DFT results

| crystal | space group | theory | isochoric heat capacity (50 K) [J/(mol K)] | isochoric heat capacity (100 K) [J/(mol K)] | isochoric heat capacity (200 K) [J/(mol K)] | isochoric heat capacity (298 K) [J/(mol K)] | isochoric heat capacity (600 K) [J/(mol K)] | isochoric heat capacity (1000 K) [J/(mol K)] | experiment |
|---|---|---|---|---|---|---|---|---|---|
| Ag2MgGeS4 | I-4 | r2SCAN | 63.2 | 110.4 | 162.4 | 180.8 | 194.4 | 197.6 | - |
| MgCoSiO4 | Pnma | r²SCAN+U | 9.8 | 39.9 | 91.0 | 120.4 | 155.4 | 167.3 | - |
| Ag2Cu2O3 | I4_1/amd | r2SCAN | 44.1 | 78.4 | 121.8 | 144.2 | 165.9 | 171.5 | - |
| YBi2O4Br | P4/mmm | r2SCAN | 49.6 | 93.6 | 146.4 | 170.4 | 191.2 | 196.8 | - |
| TiCuSi | Pnma | r2SCAN | 9.6 | 32.4 | 57.0 | 65.7 | 72.3 | 73.8 | - |
| Ti8C5 | R-3m | r2SCAN | 13 | 73 | 179 | 238 | 298 | 315 | - |
| BiCO3 | R-3m | r²SCAN+rVV10 | 26.5 | 51.5 | 71.0 | 82.5 | 104.5 | 115.5 | - |
| SrVF6 | P-1 | r²SCAN+U | 42.4 | 90.4 | 142.4 | 166.4 | 189.6 | 196.0 | - |
| PdSbSe | P2_13 | r2SCAN | 27.3 | 54.3 | 68.7 | 72.0 | 74.1 | 74.7 | - |
| Na2Zn2O3 | P4_32_12 | r2SCAN | 27.3 | 73.5 | 126.0 | 147.7 | 166.6 | 171.5 | - |
| Nd2HgO4 | C2/m | r2SCAN | 37.1 | 77.0 | 124.6 | 146.3 | 166.6 | 171.5 | - |
| GeAsP | P2_1 | r²SCAN+rVV10 | 17.4 | 38.4 | 60.0 | 67.2 | 72.9 | 74.1 | - |
| SrCaGe | Pnma | r2SCAN | 31.5 | 56.7 | 69.3 | 72.3 | 74.1 | 74.7 | - |
| Ba2RhO3F | P4/nmm | r2SCAN | 39.9 | 88.9 | 134.4 | 152.6 | 168.0 | 172.2 | - |
| Ag3Ga2AlSe6 | I-4 | r2SCAN | 121 | 205 | 265 | 283 | 295 | 298 | - |
| ZrTiO4 | P2/c | r2SCAN | 9.0 | 36.0 | 83.4 | 109.8 | 137.4 | 145.2 | ZrTiO4 (Pbcn): heat capacity 114 J/(mol K) (298 K) |
| Zn2P2Se6 | R-3 | r²SCAN+rVV10 | 91 | 161 | 211 | 229 | 244 | 247 | - |
| ScGaO3 | P63cm | r2SCAN | 7.0 | 30.0 | 71.0 | 93.0 | 115.0 | 121.0 | - |
| SrMoF7 | P2_1 | r²SCAN+U | 45.0 | 93.6 | 155.7 | 185.4 | 213.3 | 220.5 | - |
| BaYCuTe2Se | Cmcm | r²SCAN+rVV10 | 72.6 | 120.0 | 141.0 | 145.8 | 148.8 | 149.4 | - |
| hexagonal Co3N | - | r2SCAN | 13.6 | 42.8 | 70.8 | 83.2 | 94.8 | 98.0 | - |
| Ca4RuO6 | R-3c | r2SCAN | 24 | 90 | 182 | 222 | 260 | 268 | - |
| InSbSe4 | P2/m | r²SCAN+rVV10 | 58.2 | 109.8 | 137.4 | 144.0 | 148.2 | 149.4 | - |
| LuMoO4Cl | P-1 | r2SCAN | 33.6 | 75.6 | 117.6 | 137.2 | 161.0 | 169.4 | - |